Compound	Space group	Theory	Remark	Result
CuInSnO4	Imma	MACE-MPA-0 (machine-learned potential)	-	cell volume V 372.5 Å³; number of formula units Z 4
KLaNb2O6	P4/mmm	SevenNet-l3i5 (machine-learned potential)	-	unit cell volume 136.3 Å³; number of formula units Z 1
LaHfNbO5	Cmc21	r2SCAN	-	cell volume V (64 atoms) 869.1 Å³
hcp osmium	-	revTPSS	-	cell volume (2 atoms) 27.76 Å³; volume per atom 13.88 Å³
Na4B2O5	C2/c	PBE	-	cell volume V 519.7 Å³; number of atoms in the cell 44
Cs2MgPbS4	I-42m	r2SCAN+rVV10	-	volume of the conventional unit cell (16 atoms) 476.3 Å³
La2Pd2GeAs	P-6m2	AM05	-	cell volume V (Z = 1) 132.4 Å³; volume per atom 22.07 Å³
Pd2Pt4Ag	C2/m	r2SCAN	-	unit cell volume 215.3 Å³; number of atoms in the cell 14
Pd3TeS3Se2	Cm	r2SCAN	-	unit cell volume (Z = 2) 354.9 Å³; volume per atom 19.72 Å³
Tl2PbO2	R-3m	r2SCAN	-	unit-cell volume (hexagonal axes) 323.9 Å³; number of atoms in the cell 15
KScPt2	R-3m	r2SCAN	-	cell volume V (hexagonal axes) 312.6 Å³; number of atoms in the cell 12; volume per atom 26.05 Å³
InSbSiSe5	P21/c	r2SCAN+rVV10	-	cell volume (Z = 8) 1748 Å³
Ba5(BO3)3F	Pnma	PBE	-	cell volume 1203 Å³; number of atoms in the cell 72
Co3Pt2O7	P3	r2SCAN	-	unit-cell volume 353.2 Å³; number of atoms in the cell 36
Ni2AlO4	I41/amd	PBE	not the ground state	unit cell volume 272.8 Å³; number of atoms in the cell 28; volume per atom 9.743 Å³
Ca2Mg2SnGe	Imma	r2SCAN+SOC	-	conventional cell volume 614.0 Å³; number of formula units Z 4
MgCdBeZnS4	I-4	PBEsol	-	unit-cell volume (Z = 2) 316.7 Å³; volume per atom 19.80 Å³
HgTe	F-43m	Stillinger-Weber (force field)	-	unit cell volume 269.6 Å³; number of atoms in the cell 8
PdInSn	F-43m	AM05	-	cell volume 261.3 Å³; number of atoms in the cell 12
CoPdSi4	R-3m	AM05	-	volume of the unit cell (hexagonal axes) 504.7 Å³; number of atoms in the cell 36
MoCoRh5Ga	Pmmm	r2SCAN	-	unit cell volume (8 atoms) 107.6 Å³
MoSi2-type Au2Al	-	PET-OMAD-S (machine-learned potential)	-	unit-cell volume (Z = 2) 96.57 Å³
Zn6Ni23FeO30	Cm	r2SCAN+U	-	cell volume V (120 atoms) 1116 Å³
NbCr2C2N	Amm2	PET-OMat-S (machine-learned potential)	-	unit-cell volume 111.0 Å³; number of atoms in the cell 12; volume per atom 9.248 Å³